First-principles data

Within r²SCAN+U, WGa2MnO8 (Cmmm, No. 65) (T = 600 K) is found to have a size of cubic forces relative to harmonic forces in per cent for classical thermal motion of 19, a four-phonon percentage of the total scattering rate of heat-carrying phonons of 26 and a percentage of lattice thermal conductivity from wave-like tunnelling of 22.